DFT results

Cs₂PdH₄ [#136], (100) facet, H-terminated, with Cs₂PdH₂ beneath | r2SCAN+rVV10 | specific surface energy 0.25 J m-2
Ca₃CuZn₃ [#12] | DFT (r2SCAN) | ε′(633 nm) -12 | imaginary part of the dielectric function at 633 nm 9.9
trigonal PtSe₂ (0001) on cubic GaN (110), coincidence cell 2 | r2SCAN+rVV10 (remark: this method failed a lab check: work of separation) | ideal work of separation 0.522 J m-2
Si(SeO₃)₂ [#14], at T = 600 K | DFT (r2SCAN) | lattice thermal conductivity 6.0 W/(m K) | isotopically pure κph 6.0 W/(m K) | κL at 100 nm grain size 4.5 W/(m K) | lattice thermal diffusivity 2.1 mm²/s | volumetric heat capacity at constant volume 2.81 MJ/(m³ K) | anharmonic phonon linewidth as a percentage of phonon frequency (weighted by heat capacity) 2.7
Sc₈CP₃S₄ [#166] | DFT (r2SCAN) | ε2 at 3 eV excluding the intraband (Drude) term 8.0 | ε2 at 5 eV excluding the intraband (Drude) term 8.2
Sr₃P₁₄ [#14], conduction-band electrons | r2SCAN+SOC | thermoelectric power (TEP) at 900 K with doping of 1e+18 per cubic centimetre -755 μV/K | thermoelectric power (TEP) at 900 K with doping of 1e+19 per cubic centimetre -557 μV/K | thermoelectric power (TEP) at 900 K with doping of 1e+20 per cubic centimetre -358 μV/K | thermoelectric power (TEP) at 900 K with doping of 1e+21 per cubic centimetre -162 μV/K
As2S3 [P-1] | HSE06+D3 | magnetic moment per atom 0.00 Bohr magnetons per atom
La₄Zr₃O₁₂ [#1], missing La atom, under growth conditions most conducive to the defect, on the 1a site at (0.1, 0.27, 0.57) | r2SCAN with HSE06 band edges (remark: further charges may be stable) | E_f(q = +3, EF = E_VBM) 0.39 eV | E_f(q = +2, EF = E_VBM) 1.06 eV | E_f(q = +1, EF = E_VBM) 2.33 eV | E_f(q = 0, EF = E_VBM) 3.55 eV | E_f(q = -1, EF = E_VBM) 5.28 eV | E_f(q = -2, EF = E_VBM) 7.61 eV
antiperovskite Mn₃PdN | DFT-PBEsol | current-weighted electron mean free path at 300 K 2.5 nm | abs((j_↑ − j_↓)/(j_↑ + j_↓)) 0.0 %
MgHfN₂ [#141] | DFT-PBEsol | atomic volume 11.0 Å^3/atom
Mg₂SnSiN₄ [#4], neutral missing N atom (site 1 of 4), calculated in a cell of 32 atoms | hybrid DFT (HSE06) | average displacement of first-nearest-neighbor atoms away from the defect site -0.030 Å | largest displacement of a host atom 0.172 Å
Ca₂Ir₂Sn [#71] | DFT (r2SCAN) | shear modulus G 41.5 GPa | Young's modulus 109 GPa | Poisson coefficient 0.31 | theoretical density 8.74 g/cc | bulk modulus B 89.2 GPa | universal anisotropy index (5G_V/GR + KV/KR − 6) 1.0
V₄Mn₅Ga [#123] | DFT (r2SCAN) | shear modulus G 81.6 GPa | Young's modulus 190 GPa | Poisson coefficient 0.17 | theoretical density 6.65 g/cc | bulk modulus B 93.4 GPa | universal anisotropy index (5G_V/GR + KV/KR − 6) 0.18
antifluorite Mg2Ge [Fm-3m], interstitial Ge | r2SCAN with HSE06 band edges (remark: further charges may be stable) | (2+/+) double donor level above the valence band 0.47 eV | (2+/+) double donor level below the conduction band 0.04 eV | (+/0) donor level above the valence band 0.50 eV | (+/0) donor level below the conduction band 0.01 eV
Sc₂NbB₆ [#191] | OFR2 | density of states N(E) averaged over approximately EF ± 0.2 eV 0.178 states/eV per atom
AuSn₃ [#121] | DFT (r2SCAN) | spectral extent of optical hyperbolicity 0.00 eV | ⟨ε2^inter⟩ (800–2500 nm) 101
GdPtPO [#129] | DFT (r2SCAN) | magnetic moment per atom 1.74 Bohr magnetons per atom
Yb8Cl17 [C2/c] | DFT (r2SCAN) | magnetization 0.019 T | DOS spin polarization at EF -100 %
Y₂IrB₆ [#55] | DFT (r2SCAN) | ε2 at 0.5 eV excluding the intraband (Drude) term 39 | ε2 at 0.75 eV excluding the intraband (Drude) term 26 | ε2 at 1 eV excluding the intraband (Drude) term 19 | ε2 at 1.25 eV excluding the intraband (Drude) term 9.5 | ε2 at 1.5 eV excluding the intraband (Drude) term 10 | ε2 at 2 eV excluding the intraband (Drude) term 14
SrCaCu₂As₂ [#164] | hybrid DFT (HSE06) | theoretical band gap Eg 0.50 eV
Pr4B4O11F2 [C2/c] | DFT (r2SCAN) | heat of formation -3.37 eV atom⁻¹
CuPd₃O₈ [#12] | hybrid DFT (HSE06) | theoretical band gap Eg 0.90 eV
Ba₃Sb₂O [#55] | HSE06+SOC | thermoelectric power of the undoped crystal parallel to the a axis at 600 K -197 μV/K | thermoelectric power of the undoped crystal parallel to the a axis at 900 K -247 μV/K | Sb (undoped, 600 K) -657 μV/K | Sb (undoped, 900 K) -445 μV/K | undoped thermopower at 600 K with ∇T along c 298 μV/K | undoped thermopower at 900 K with ∇T along c 231 μV/K
Ba₂PH [#129] | DFT-PBEsol | atomic volume 26.3 Å^3/atom
Zr₂HfNbSe₈ [#12], -1% isotropic strain within the (100) plane | rVV10 | atomic volume 24.7 Å^3/atom
CsPuWO₆ [#74] | DFT (r2SCAN) | magnetic moment per atom 0.00 Bohr magnetons per atom
TiSiC2 [Pmm2] | r2SCAN+rVV10 (remark: doubtful) | mean Fermi speed 5.137 10⁵ m/s
RbK₂Tl₃Cl₆ [#12] | r2SCAN+rVV10 | electron DOS effective mass 0.50 m0 | Nc at 300 K 8.8e+18 cm⁻³ | energy separation to the next conduction band 0.36 eV | hole effective mass 4.9 m0 | hole DOS mass mdh 7.1 m0 | Nv at 300 K 4.8e+20 cm⁻³
Sc₂ZrFe [#63] | DFT (r2SCAN) | partial DOS of Sc 3d states at EF per eV and Sc atom 0.54 | partial DOS of Zr 4d states at EF per eV and Zr atom 0.95 | partial DOS of Fe 3d states at EF per eV and Fe atom 0.35
SbSiTe3 [R-3] | r2SCAN+SOC (remark: The undoped crystal's own electrons and holes change the coefficient by 10 μV/K or more up to 10¹⁸ per cm³ at 600 K and up to 10¹⁹ at 900 K, and the second set's often at heavier doping and lower temperature too. Those values hang on the gap, and on giving electrons and holes the same relaxation time. r2SCAN usually makes a gap too narrow. HSE06 gives these bands a gap of 0.66 eV) | thermoelectric power of the undoped crystal parallel to the a axis at 300 K -696 μV/K | thermoelectric power of the undoped crystal parallel to the a axis at 600 K -304 μV/K | thermoelectric power of the undoped crystal parallel to the a axis at 900 K -146 μV/K | undoped thermopower at 300 K with ∇T along c 382 μV/K | undoped thermopower at 600 K with ∇T along c 300 μV/K | undoped thermopower at 900 K with ∇T along c 202 μV/K
rhombohedral Bi₂Se₃ [#166], [0001] axis strained uniaxially by -4.5% | GFN1-xTB (tight binding) | lowest ω_opt(Γ) (< 0 if imaginary) 44.08 cm-1
TlBe2WF8 [R-3] | hybrid DFT (HSE06) | theoretical band gap Eg 3.55 eV